Calculated properties

formula	space group	functional	net moment per formula unit [μB]
ZnO	P42/mnm	DFT-HSE06	0.00